First-principles data

crystal & space group & case & theory & remark & result \\
\hline
titanium platinum tin silicide (Ti4Pt4Sn3Si) & Pmm2 & - & HSE06 & - & calculated minimum vertical band gap 1.372 eV \\
Zr2NiAs2 & P63/mmc & - & r2SCAN+rVV10 & - & density ρ 7.48 g/cc; formation energy with respect to competing phases -31 meV/atom; cohesive energy 5.76 eV atom⁻¹; density of states at the Fermi level 0.16 per eV per atom \\
ordered Hf0.5Zr0.5O2 & Pc & pair made of a Sr substitutional on Hf and an Al substitutional on Zr, ordered alloy & PBE0 & the host may rearrange around Al_Zr–Sr_Hf(0); the host may rearrange around Al_Zr–Sr_Hf(-1) & (0/-) CTL above the VBM 1.65 eV \\
WGe2 & Pnma & (102) surface, ending in Ge over Ge and Ge & r²SCAN & - & outward relaxation of surface Ge atoms relative to the slab center -0.33 Å \\
C12H11ClN4O & P-1 & - & r2SCAN+rVV10 & - & principal EFG component Vzz at the O site -18.3 ×10²¹ V/m²; EFG asymmetry (O) 0.30; unsigned quadrupole coupling constant (QCC) of O 11.3 MHz; position of the highest-frequency peak in the oxygen NQR spectrum 3.33 MHz; principal EFG component Vzz at the Cl site 35.0 ×10²¹ V/m²; EFG asymmetry (Cl) 0.30 \\
C19H16N2 & P-1 & - & HSE06 & - & calculated energy band gap 3.08 eV \\
Br2 Cl2 Mn1 Tl2 & C2/m & - & r2SCAN+U+rVV10 & - & volume 29.2 Å^3/atom \\
Ba3 O9 Pt1 Ru1 Y1 & C2/m & - & r²SCAN & - & elastic constant C11 195 GPa; elastic constant C12 74.3 GPa; elastic constant C13 82.1 GPa; elastic constant C22 198 GPa; elastic constant C23 81.5 GPa; elastic constant C33 205 GPa \\
Ca3AuSn2 & P4/mmm & - & BEEF-vdW & - & DOS within ~0.2 eV of EF 0.484 states/eV per atom \\
Mg3Au4Al7 intermetallic & C2/m & - & r²SCAN & - & bulk modulus 95 GPa \\
Sr4PdZn3 intermetallic & Pmm2 & - & r²SCAN & - & elastic constant C44 17.3 GPa; elastic constant C55 17.2 GPa; elastic constant C66 16.5 GPa \\
CrPt3 intermetallic & I4/mmm & ↑↓↑↓ spin stacking of (100) planes & r²SCAN & doubtful: it includes the strain energy of another functional's geometry & E − E(FM start) -125.1 meV per Cr atom \\